Computed values

Electron carriers in GeInO6Ta [P-31c, trigonal] was studied in HSE06 + spin-orbit coupling, where its Seebeck coefficient at 900 K (doping 1e+18 per cm³) equals -567 μV/K, its Seebeck coefficient at 900 K (doping 1e+19 per cm³) equals -373 μV/K, its Seebeck coefficient at 900 K (doping 1e+20 per cm³) equals -208 μV/K and its Seebeck coefficient at 900 K (doping 1e+21 per cm³) equals -119 μV/K.

galena (lead(II) sulfide) was studied in r²SCAN + spin-orbit coupling (remark: The undoped crystal's own electrons and holes change the coefficient by 10 μV/K or more up to 10¹⁸ per cm³ at 300 K, up to 10¹⁹ at 600 K and up to 10¹⁹ at 900 K, and the second set's often at heavier doping and lower temperature too. Those values hang on the gap, and on giving electrons and holes the same relaxation time. r2SCAN usually makes a gap too narrow. HSE06 gives these bands a gap of 0.29 eV), where its undoped conductivity over relaxation time (300 K) equals 0.089 ×10¹⁸ per Ω m s, its undoped conductivity over relaxation time (600 K) equals 0.91 ×10¹⁸ per Ω m s and its undoped conductivity over relaxation time (900 K) equals 2.7 ×10¹⁸ per Ω m s.

Holes in SSeZn2 [R3m, rhombohedral] was studied in r²SCAN + spin-orbit coupling, where its Seebeck coefficient at 900 K (doping 1e+18 per cm³) equals 659 μV/K, its Seebeck coefficient at 900 K (doping 1e+19 per cm³) equals 462 μV/K, its Seebeck coefficient at 900 K (doping 1e+20 per cm³) equals 276 μV/K and its Seebeck coefficient at 900 K (doping 1e+21 per cm³) equals 130 μV/K.

Within r²SCAN, Cs3H9Rh2 [P6_3/mmc, hexagonal] is found to have an energy above hull of 0.0 meV/atom, a cohesive energy of 2.78 eV/atom and a density of 3.88 g/cm³.

Within r²SCAN, Cr2GaO8Rb [C2/m, monoclinic] is found to have a percent change of axes for 1 percent of volume (a) of 0.53, a percent change of axes for 1 percent of volume (b) of -0.01 and a percent change of axes for 1 percent of volume (c) of 0.42.

CaCdF6Fe [P4_2nm, tetragonal] was studied in r²SCAN+U, where its energy above hull equals 52 meV/atom and its density equals 4.14 g/cm³.

Within r²SCAN, AgBr2Cu [P-4m2, tetragonal] is found to have a bulk modulus of 39 GPa.

C11H8BrNO3 [P-1, triclinic] was studied in r²SCAN+rVV10, where its field gradient Vzz (N) equals -8.20 ×10²¹ V/m², its field gradient's asymmetry (N) equals 0.05, its quadrupole coupling size (N) equals 4.05 MHz, its highest NQR line (N) equals 3.09 MHz, its field gradient Vzz (Br) equals 73.4 ×10²¹ V/m² and its field gradient's asymmetry (Br) equals 0.05.

Within r²SCAN+U, FeLa4O8 [Cmmm, orthorhombic] (remark: has imaginary modes; without LO-TO splitting) is found to have a highest zone-center phonon frequency of 695 cm⁻¹.

Within r²SCAN+rVV10, AgAs3Sn2 [Cc, monoclinic] (at 300 kelvin) is found to have a cubic forces at classical thermal displacements percent of harmonic of 20 and a four phonon percent of heat carrying phonons scattering of 23.

As2KMn4NaTe2 [Amm2, orthorhombic] was studied in r²SCAN+rVV10, where its density equals 4.53 g/cm³, its energy above competing phases equals 29 meV/atom and its cohesive energy equals 3.38 eV/atom.

Within r²SCAN+rVV10, K3RbTe2 [P-4m2, tetragonal] is found to have a formation energy of -1.20 eV per atom.

Within r²SCAN, LaO4Y [Cm, monoclinic] is found to have a volume of 14.1 Å³ per atom.

At3P [R-3, rhombohedral] (ε_biax = +1.5% in the (0001) plane) was studied in r²SCAN+D3(BJ), where its mean electron effective mass equals 0.54 electron masses.

Within HSE06+D3(BJ), PtS2SnTe2 [P3m1, trigonal] (ε_biax = +1% in the (0001) plane) is found to have a density of states within about 0.2 eV of the Fermi level of 0.177 states/eV per atom.

Within r²SCAN+U, tetragonal spinel cobalt manganite is found to have an energy above hull of 0.0 meV/atom and a density of 5.07 g/cm³.

Within r²SCAN+U shifted to the HSE06 gap, Ce4Mn4O11 [Pm, monoclinic] is found to have a calculated onset above band gap of 0.28 eV, an onset of direct absorption at 10 per μm of 2.61 eV, a direct absorption at 589 nm of 0.93 per μm and an efficiency of an ideal solar cell 0.5 μm thick by direct absorption of 19.1 %.

Electrons in InGa7As8 [F-43m] was studied in r²SCAN + spin-orbit coupling (remark: The undoped crystal's own electrons and holes change the coefficient by 10 μV/K or more up to 10¹⁸ per cm³ at 900 K, and the second set's often at heavier doping and lower temperature too. Those values hang on the gap, and on giving electrons and holes the same relaxation time. r2SCAN usually makes a gap too narrow. HSE06 gives these bands a gap of 1.00 eV), where its Seebeck coefficient at 600 K (doping 1e+18 per cm³) equals -210 μV/K and its Seebeck coefficient at 600 K (doping 1e+19 per cm³) equals -82 μV/K.

Within r²SCAN + spin-orbit coupling, electrons in rock-salt YAs [Fm-3m] (remark: The undoped crystal's own electrons and holes change the coefficient by 10 μV/K or more up to 10²⁰ per cm³ at 300 K, up to 10²⁰ at 600 K and up to 10²¹ at 900 K, and the second set's often at heavier doping and lower temperature too. Those values hang on the overlap, and on giving electrons and holes the same relaxation time. r2SCAN can close a real gap. HSE06 gives these bands no gap) is found to have a Seebeck coefficient at 900 K (doping 1e+18 per cm³) of -23 μV/K, a Seebeck coefficient at 900 K (doping 1e+19 per cm³) of -23 μV/K, a Seebeck coefficient at 900 K (doping 1e+20 per cm³) of -28 μV/K and a Seebeck coefficient at 900 K (doping 1e+21 per cm³) of -43 μV/K.

Within r²SCAN, PdPt2Y [P4/mmm, tetragonal] is found to have a nearest neighbours (Pt–Pt) of 2.87 Å and a nearest neighbours (Y–Pd) of 2.87 Å.

ZrPt5Si [P4/mmm] was studied in r²SCAN (remark: metallic, and in good metals electrons carry most of the heat), where its bulk over shear modulus equals 2.68, its longitudinal sound speed equals 4.65 km/s, its transverse sound speed equals 2.32 km/s, its mean sound speed equals 2.61 km/s, its Debye temperature equals 309 K and its minimum lattice thermal conductivity equals 0.82 W/(m K).

Ru5Si2TaZr2 [P4/mbm, tetragonal] was studied in r²SCAN, where its reflectance (450 nm) equals 54 %, its reflectance (550 nm) equals 52 %, its reflectance (633 nm) equals 52 % and its reflectance (650 nm) equals 52 %.

Within HSE, C3FeO3S [P-1, triclinic] is found to have a calculated least direct gap of 3.67 eV.

Within r²SCAN, C3Mo2N3Ta2W2 [Imm2, orthorhombic] is found to have a calculated band gap of 0.00 eV.